First-principles data

* LaY3Pd4O10 (space group Pm): DFT-PBEsol static dielectric constant κ 19.0
* Na3GeTe3 (space group P21/c): r2SCANh static dielectric constant κ 12.0
* Ba(IO3)2 (space group C2/c): DFT-r2SCAN static dielectric constant κ 9.8
* Sr2ZnO2Br2 (space group C2/m): DFT-r2SCAN static dielectric constant κ 10.8
* PrB2O4Cl (space group P-1): DFT-r2SCAN static dielectric constant κ 9.3
* CsTmS2 (space group R-3m): r2SCAN and r2SCAN+rVV10 static dielectric constant κ 11.4
* KScHBP2O9 (space group P-1): DFT-r2SCAN static dielectric constant κ 6.9
* Na4BaAs2 (space group R-3m): DFT-PBEsol (remark: doubtful) static dielectric constant κ 23.3